Simulation summary

Task: estimate the PBE result for ZrPtSi₂ (Pmn2₁).
Answer: volume of the unit cell 127.5 Å³ and number of atoms in the cell 8

Q: What does r2SCAN give for CsCu6O8 (P42/nmc)?
A: The conventional cell volume (30 atoms) is 637.2 Å³.

Task: estimate the MACE-MPA-0 (machine-learned potential) result for beta-W-type Nb₃In.
Answer: conventional cell volume 151.3 Å³ and number of formula units Z 2

Task: estimate the SCAN result for ordered Mg₀.₂₅Cd₀.₇₅Te (P4̄3m).
Answer: volume of the conventional unit cell (8 atoms) 274.3 Å³

Task: estimate the r²SCAN+SOC result for Tl₄SiGe₃P₄ (Cm).
Answer: cell volume 610.1 Å³ and number of formula units Z 2

Q: What does rVV10 give for 1T-TiSe₂ (P3̄m1)?
A: The unit-cell volume is 67.24 Å³, the number of formula units Z is 1 and the volume per atom is 22.41 Å³.

Q: What does r2SCAN give for Sc₂InSe₄ (Cmcm)?
A: The unit cell volume is 665.8 Å³ and the number of formula units Z is 4.

Q: What does PET-OMAD-S (machine-learned potential) give for InGa₃Sb₂As₂ (P3m1)?
A: The unit cell volume is 215.8 Å³, the number of formula units Z is 1 and the volume per atom is 26.97 Å³.